Calculated properties

With DFT (r2SCAN), we obtain for Ba2PdAuAl6 (R-3m) a principal component of the electric field gradient at the aluminum site of -2.72 ×10²¹ V/m², an EFG asymmetry (Al) of 0.60, a magnitude of CQ(Al) of 9.65 MHz and a position of the highest-frequency peak in the aluminum NQR spectrum of 2.72 MHz. With DFT (r2SCAN), we obtain for Ca2SnGe2 (P4/mbm) a principal component of the electric field gradient at the calcium site of 1.67 ×10²¹ V/m², an EFG asymmetry (Ca) of 0.46, a magnitude of CQ(Ca) of 1.65 MHz, a position of the highest-frequency peak in the calcium NQR spectrum of 0.346 MHz, a principal component of the electric field gradient at the tin site of -17.9 ×10²¹ V/m² and an EFG asymmetry (Sn) of 0.00. With DFT (r2SCAN), we obtain for Mg3Ni4In2 (P-3m1) a principal component of the electric field gradient at the indium site of 2.48 ×10²¹ V/m², an EFG asymmetry (In) of 0.00, a magnitude of CQ(In) of 46.3 MHz and a position of the highest-frequency peak in the indium NQR spectrum of 7.72 MHz. With DFT (r2SCAN), we obtain for SrAgGa2 (R-3m) a principal component of the electric field gradient at the strontium site of -0.76 ×10²¹ V/m², an EFG asymmetry (Sr) of 0.00, a magnitude of CQ(Sr) of 5.61 MHz, a position of the highest-frequency peak in the strontium NQR spectrum of 0.935 MHz, a principal component of the electric field gradient at the silver site of 8.21 ×10²¹ V/m² and an EFG asymmetry (Ag) of 0.00.